monoclinic Pb<sub>3</sub>Po<sub>2</sub>I<sub>2</sub> (C2/m) by r²SCAN+rVV10 → energy above hull 24 meV/atom, cohesive energy 2.92 eV/atom, density 7.77 g/cm³, formation energy with spin-orbit coupling -0.375 eV/atom
triclinic C<sub>5</sub>H<sub>3</sub>Cl<sub>2</sub>NS<sub>5</sub> (P-1) by r²SCAN+rVV10 → energy above hull 241 meV/atom, cohesive energy 4.27 eV/atom, density 1.97 g/cm³
rhombohedral Cs<sub>2</sub>RbVF<sub>6</sub> (R-3m) by r²SCAN+U → energy above hull 0.0 meV/atom, density 4.36 g/cm³
tetragonal PuOBr (P4/nmm) by r²SCAN+rVV10 → energy above hull 0.0 meV/atom, cohesive energy 5.61 eV/atom, density 9.41 g/cm³, formation energy with spin-orbit coupling -2.901 eV/atom; vs observed: density = 9.07 g/cm³ (tetragonal, PbFCl type), formation enthalpy = -212.4 kcal/mol (298 K)
C10H12Br10S8 (P-1) by r²SCAN+rVV10 → energy above hull 146 meV/atom, cohesive energy 3.62 eV/atom, density 2.75 g/cm³
monoclinic LiPb<sub>2</sub>YTe<sub>4</sub> (P2/m) by r²SCAN+rVV10 → energy above hull 46 meV/atom, cohesive energy 3.74 eV/atom, density 6.74 g/cm³, formation energy with spin-orbit coupling -0.911 eV/atom
orthorhombic BaYGa (Cmcm) by r²SCAN+rVV10 → energy above hull 108 meV/atom, cohesive energy 3.61 eV/atom, density 4.52 g/cm³
C9H11AlO2Se (P-1) by r²SCAN+rVV10 → energy above hull 284 meV/atom, cohesive energy 4.74 eV/atom, density 1.68 g/cm³